According to r2SCAN, CaYIr2Ge4 (Immm) (remark: metallic, and in good metals electrons carry most of the heat) has a B/G of 2.39, a longitudinal sound velocity of 4.67 km/s, a vt of 2.42 km/s, a mean acoustic wave velocity of 2.71 km/s, a T_Debye of 303 K and an amorphous limit of the lattice thermal conductivity of 0.74 W m-1 K-1.